DFT results

When trigonal LiRhS$_{2}$ (#156) is calculated with r2SCANh, the unit cell volume (4 atoms) is 67.84 Å³. When yavapaiite-type BaZr(PO$_{4}$)$_{2}$ is calculated with r2SCAN+rVV10, the volume of the conventional unit cell (24 atoms) is 353.0 Å³. We ran DFT (PBEsol) on tetragonal Y$_{5}$CSe$_{4}$ (#87) and found that its unit cell volume is 435.1 Å³ and its number of formula units Z is 2. We ran MS0 on tetragonal AuAlS$_{2}$ (#122) and found that its cell volume V (16 atoms) is 329.7 Å³. When orthorhombic Ba$_{6}$ScAl$_{3}$O$_{12}$ (#38) is calculated with DFT (PBEsol), the unit-cell volume (Z = 2) is 664.6 Å³. When trigonal CsRbTiF$_{6}$ (#156) is calculated with DFT (PBEsol), the unit cell volume (9 atoms) is 155.2 Å³ and the volume per atom is 17.25 Å³. When rocksalt lanthanum monoxide (#225) is calculated with DFT (PBEsol), the cell volume V (Z = 4) is 132.6 Å³ and the volume per atom is 16.58 Å³. When orthorhombic Ba$_{4}$SbAs (#63) is calculated with HSE06 hybrid DFT, the cell volume is 989.7 Å³, the number of formula units Z is 4 and the volume per atom is 41.24 Å³. When BaCaMg (I4mm) is calculated with r2SCAN meta-GGA, the cell volume V (6 atoms) is 254.8 Å³ and the volume per atom is 42.47 Å³. When Fe3Co10Ni (P3m1) is calculated with DFT (PBEsol), the conventional cell volume is 147.1 Å³ and the number of atoms in the cell is 14. We ran HISS on tetragonal Ba$_{4}$Sc$_{4}$AsP$_{3}$ (#107) and found that its unit cell volume is 777.1 Å³, its number of atoms in the cell is 24 and its volume per atom is 32.38 Å³. When monoclinic Zr$_{2}$WSe$_{7}$ (#11) is calculated with r2SCAN+rVV10, the cell volume is 1445 Å³, the number of formula units Z is 6 and the volume per atom is 24.09 Å³. When Hf3Sn2S5Se5 (P3m1) is calculated with r2SCAN+rVV10, the unit cell volume is 362.3 Å³ and the number of formula units Z is 1. When rhombohedral Mg$_{2}$SeTe (#166) is calculated with SOGGA11, the unit-cell volume (hexagonal axes) is 277.1 Å³ and the number of atoms in the cell is 12. We ran HSE06+D3 on CaSc2Se4 (R-3m) and found that its volume of the conventional unit cell (hexagonal axes) is 490.4 Å³ and its number of formula units Z is 3. When InGa2AlO6 (Cm) is calculated with SevenNet-0 (machine-learned potential), the volume of the unit cell is 229.4 Å³ and the number of formula units Z is 2. We ran PET-OMat-S (machine-learned potential) on In6TeSe2S12 (I4/m) and found that its cell volume is 1127 Å³ and its number of atoms in the cell is 42. When cubic Cd$_{3}$Te$_{2}$Cl$_{2}$ (#199) is calculated with mBEEF, the conventional cell volume (Z = 4) is 895.5 Å³. We ran HSE06 hybrid DFT on trigonal Ge$_{6}$SSe$_{3}$Te$_{2}$ (#156) and found that its volume of the unit cell (12 atoms) is 289.4 Å³. We ran DFT (PBEsol) on orthorhombic Ti$_{2}$MoAl$_{5}$ (#47) and found that its volume of the conventional unit cell (Z = 1) is 122.7 Å³. When monoclinic MoNb$_{7}$N$_{8}$ (#10) is calculated with DFT (PBEsol), the unit cell volume (16 atoms) is 166.0 Å³. When monoclinic Li$_{17}$EuTa$_{18}$O$_{35}$N (#8) is calculated with r2SCAN meta-GGA, the unit-cell volume is 1408 Å³, the number of atoms in the cell is 144 and the volume per atom is 9.780 Å³. When rhombohedral InGaSSe (#160) is calculated with PBEsol+D3(BJ), the volume of the unit cell (hexagonal axes) is 284.0 Å³, the number of formula units Z is 3 and the volume per atom is 23.66 Å³. When hexagonal Na$_{3}$Ca$_{4}$(PO$_{4}$)$_{3}$(TeO$_{3}$) (#173) is calculated with r2SCAN+rVV10, the cell volume V (52 atoms) is 674.4 Å³.